Calculated properties

Calculations on Zr2SiGeO8 (space group I-4m2, No. 119) with rigid-ion Morse (force field) yield a unit cell volume of 272.9 Å³, a number of formula units Z of 2 and a volume per atom of 11.37 Å³.

Calculations on ReMoO6 (space group P4/mmm, No. 123) with SevenNet-l3i5 (machine-learned potential) yield a volume of the unit cell (Z = 1) of 111.1 Å³ and a volume per atom of 13.88 Å³.

Calculations on LiGaO2 (lithium gallate) (space group Pmc2_1, No. 26) with r²SCAN+rVV10 yield a volume of the conventional unit cell (8 atoms) of 84.08 Å³.

With HSE06+D3, we obtain for In2N2HCl (space group P-3m1, No. 164) a volume of the conventional unit cell of 176.3 Å³ and a number of atoms in the cell of 12.

Calculations on GaAl2As2Sb (space group Imm2, No. 44) with r²SCAN+D3(BJ)-ATM yield a unit cell volume (Z = 2) of 294.4 Å³.

With r²SCAN, we obtain for NaZrSe2 (space group R-3m, No. 166) a cell volume (hexagonal axes, Z = 3) of 270.8 Å³ and a volume per atom of 22.57 Å³.

With r²SCAN+rVV10, we obtain for Re(NH3)2O(OH)2·2H2O (space group P-1, No. 2) a volume of the unit cell (40 atoms) of 314.0 Å³.

With HSE06, we obtain for Mg2AgGaS4 (space group I-42m, No. 121) a unit cell volume (16 atoms) of 354.9 Å³.

With GGA-PBE, we obtain for CsCl-type PdMg a conventional cell volume (2 atoms) of 32.29 Å³.

Calculations on Bi2RuFeO6 (space group R3, No. 146) with AM05 yield a conventional cell volume (hexagonal axes, Z = 3) of 365.3 Å³ and a volume per atom of 12.18 Å³.

With WC, we obtain for Y6SnGeC2 (space group Fm-3m, No. 225) a conventional cell volume of 884.4 Å³, a number of formula units Z of 4 and a volume per atom of 22.11 Å³.

Calculations on FrFeF4 (space group P4/mmm) with r²SCAN+U yield a unit cell volume of 104.7 Å³ and a number of formula units Z of 1.

Calculations on FePdAgIn (space group F-43m, No. 216) with GGA-PBEsol yield a conventional cell volume of 254.4 Å³ and a number of formula units Z of 4.

Calculations on Al8O5(BO4)(BO3)3 (space group C2/m, No. 12) with r²SCAN yield a cell volume V of 1230 Å³ and a number of formula units Z of 4.

With r²SCAN, we obtain for AcRu2Ga2 (space group I4/mmm, No. 139) a volume of the unit cell of 196.7 Å³ and a number of atoms in the cell of 10.

Calculations on Zr4ON3 (space group Cmmm, No. 65) with optB86b-vdW yield a volume of the unit cell (Z = 2) of 192.2 Å³ and a volume per atom of 12.01 Å³.

Calculations on Sc2Rh3Au3 (space group Pmmm, No. 47) with r²SCAN yield a unit cell volume (8 atoms) of 129.1 Å³.

With GGA-PBEsol, we obtain for InGa2Al2P5 (space group Pm, No. 6) a unit-cell volume of 424.4 Å³ and a number of formula units Z of 2.

Calculations on Ca2RhCuGa (space group Imm2) with PET-OMat-S (machine-learned potential) yield a unit cell volume of 209.1 Å³, a number of atoms in the cell of 10 and a volume per atom of 20.91 Å³.

With MACE-MPA-0 (machine-learned potential), we obtain for YCu2Sn2 (space group P4/nmm, No. 129) a unit cell volume of 207.0 Å³, a number of formula units Z of 2 and a volume per atom of 20.70 Å³.

Calculations on KBaBi (space group P-62m) with N12 yield a cell volume V (9 atoms) of 386.9 Å³ and a volume per atom of 42.99 Å³.

Calculations on Mg2SnO4 (space group Imma) with r²SCAN+rVV10 yield a volume of the conventional unit cell (56 atoms) of 633.9 Å³.

Calculations on Sc9WCo3P (space group P6_3/mmc, No. 194) with GGA-PBE yield a unit cell volume (28 atoms) of 521.9 Å³.

Calculations on BaSr2Al2SnO9 (space group P-3m1, No. 164) with r²SCAN yield a cell volume V of 181.4 Å³, a number of formula units Z of 1 and a volume per atom of 12.09 Å³.

With GGA-PBEsol, we obtain for MgCoNi3O8 (space group R-3m, No. 166) a volume of the unit cell (hexagonal axes, 39 atoms) of 390.5 Å³ and a volume per atom of 10.01 Å³.

Calculations on Al(SO4)(OH) (space group C2/c) with r²SCAN+rVV10 yield a unit cell volume (32 atoms) of 302.7 Å³.

With r²SCAN, we obtain for GeRuO4 (space group P21/m) a conventional cell volume (24 atoms) of 238.8 Å³ and a volume per atom of 9.950 Å³.

Calculations on HfTiZnN (space group Cmcm) with r²SCAN yield a cell volume V of 218.1 Å³ and a number of formula units Z of 4.

Calculations on Zn2Si2C3 (space group R3m, No. 160) with SevenNet-l3i5 (machine-learned potential) yield a volume of the unit cell (hexagonal axes) of 236.6 Å³, a number of atoms in the cell of 21 and a volume per atom of 11.27 Å³.

With r²SCAN, we obtain for TaWB2 (space group Amm2) a cell volume V of 86.08 Å³ and a number of atoms in the cell of 8.

Calculations on Hg3Cd8RuTe8Se4 (space group Cm) with r²SCAN+rVV10 yield a cell volume V (Z = 2) of 1545 Å³ and a volume per atom of 32.18 Å³.

With WC, we obtain for Cr3Si-type Nb3Rh a unit cell volume (8 atoms) of 133.7 Å³ and a volume per atom of 16.71 Å³.